DFT-PBEsol run on A15 Nb3Te finished: unit cell volume = 142.4 Å³, number of formula units Z = 2, volume per atom = 17.80 Å³
DFT-PBE run on MoRh intermetallic (R-3m) finished: unit cell volume (hexagonal axes) = 89.43 Å³, number of formula units Z = 3
DFT-HSE06 run on Co2Pt7 (Fmmm) finished: unit cell volume = 528.9 Å³, number of formula units Z = 4
SevenNet-0 (machine-learned potential) run on Hf2NbC3 (hafnium niobium carbide) (P-3m1) finished: unit cell volume (6 atoms) = 72.93 Å³
DFT-PBEsol run on In2AlP3 (indium aluminum phosphide) (Cmc21) finished: unit cell volume (24 atoms) = 566.2 Å³
PBEsol+U run on MgZrO3 (magnesium zirconium oxide) (P4mm) finished: unit cell volume = 69.57 Å³, number of formula units Z = 1, volume per atom = 13.91 Å³
DFT-PBE run on Al2ScInN4 (R3m) finished: unit cell volume (hexagonal axes) = 248.5 Å³, number of atoms in the cell = 24
DFT-r2SCAN run on SnTaS2 (tin tantalum sulfide) (P63/mmc) finished: unit cell volume = 168.1 Å³, number of formula units Z = 2, volume per atom = 21.01 Å³
DFT-r2SCAN run on La6RuSi3 (lanthanum ruthenium silicide) (Immm) finished: unit cell volume (Z = 4) = 1112 Å³, volume per atom = 27.79 Å³
r2SCAN+rVV10 run on RbP4O6Br (P6/mmm) finished: unit cell volume = 189.0 Å³, number of atoms in the cell = 12
r2SCANh run on Zn26AlS27 (zinc aluminum sulfide) (F-43m) finished: unit cell volume (Z = 4) = 4275 Å³
r2SCAN-L run on Ag3SF2 (C2/m) finished: unit cell volume = 192.9 Å³, number of atoms in the cell = 12
rVV10 run on Hf2TiSe6 (hafnium titanium selenide) (P-3m1) finished: unit cell volume = 222.3 Å³, number of atoms in the cell = 9, volume per atom = 24.70 Å³
DFT-PBEsol run on Ti2Si2O7 (C2/m) finished: unit cell volume (Z = 2) = 242.6 Å³, volume per atom = 11.03 Å³
DFT-r2SCAN run on Sc3Mo4 intermetallic (I4/mmm) finished: unit cell volume = 261.6 Å³, number of formula units Z = 2
DFT-PBEsol run on Mg3Y2Zr intermetallic (P4/mmm) finished: unit cell volume (6 atoms) = 147.7 Å³
DFT-r2SCAN run on Y3Au4Sn2Si2 (Immm) finished: unit cell volume (22 atoms) = 464.9 Å³
DFT-PBEsol run on PtNiGeSi (P4mm) finished: unit cell volume = 54.38 Å³, number of formula units Z = 1, volume per atom = 13.59 Å³
rVV10 run on AlBr3 (P21/c) finished: unit cell volume = 512.6 Å³, number of formula units Z = 4
MACE-MPA-0 (machine-learned potential) run on Ba3SSe2 (P-3m1) finished: unit cell volume (6 atoms) = 215.9 Å³, volume per atom = 35.98 Å³
DFT-PBEsol run on NaGdRuH6 (F-43m) finished: unit cell volume (Z = 4) = 340.8 Å³
MACE-MPA-0+D3(BJ) (machine-learned potential) run on CaYGaO4 (calcium yttrium gallium oxide) (I4mm) finished: unit cell volume = 168.9 Å³, number of formula units Z = 2
DFT-r2SCAN run on spinel ZnIn2O4 (Fd-3m) finished: unit cell volume (56 atoms) = 711.8 Å³, volume per atom = 12.71 Å³
r2SCAN+rVV10 run on Ag2ZnSnS4 (silver zinc tin sulfide) (Pm) finished: unit cell volume = 163.8 Å³, number of formula units Z = 1
DFT-r2SCAN run on Zr3TiWMnGe3 (Immm) finished: unit cell volume = 635.4 Å³, number of atoms in the cell = 36
DFT-r2SCAN run on AuSnBi2 (Pmmn) finished: unit cell volume = 233.4 Å³, number of atoms in the cell = 8
MACE-MPA-0 (machine-learned potential) run on RbZrFeAs2 (rubidium zirconium iron arsenide) (I-4m2) (remark: doubtful: it relaxed to a cell whose proportions differ from the given one's by over 8%) finished: unit cell volume (10 atoms) = 263.8 Å³
rVV10 run on Ir4Se3SF4 (R3m) finished: unit cell volume (hexagonal axes) = 629.2 Å³, number of formula units Z = 3
r2SCAN+rVV10 run on TaTe2 (R3m) finished: unit cell volume (hexagonal axes, Z = 3) = 245.7 Å³
DFT-PBE run on NiAs-type MnSb finished: unit cell volume = 81.20 Å³, number of formula units Z = 2
DFT-r2SCAN run on FeAgZn2 intermetallic (R-3m) finished: unit cell volume (hexagonal axes) = 171.7 Å³, number of formula units Z = 3
rVV10 run on Cu2ZrS3 (copper zirconium sulfide) (P21/m) finished: unit cell volume = 236.4 Å³, number of formula units Z = 2